First-principles data

Crystal; Space group; Theory; Remark; Result
monoclinic Mg₃GaP₃; P2₁/c, #14; DFT (r2SCAN); -; total magnetic moment 0.00 μB per formula unit
tetragonal Co₂Ni₂Cu; I4/mmm, #139; DFT (r2SCAN); -; magnetic moment 4.91 μB per formula unit
hexagonal LaInS₂; P6₃/mmc, #194; r²SCAN+rVV10; -; net moment per formula unit 0.00 μB
CaNiGe; Pnma; DFT-PBE; -; net moment 0.00 μB per formula unit
tetragonal AgZn₂BO₄; I4̄2m, #121; DFT (r2SCAN); -; net moment per formula unit 0.00 μB
Ba2NiH5; Pmn21; DFT (r2SCAN); -; total spin moment 0.00 μB per formula unit
hexagonal TiHI; P6₃/mmc, #194; DFT-PBEsol; another spin order may be lower; total spin moment 2.00 μB per formula unit
tetragonal Sr₂NiIrO₆; P4/m, #83; DFT (r2SCAN); the magnetic order is undecided; total magnetic moment per formula unit 0.00 μB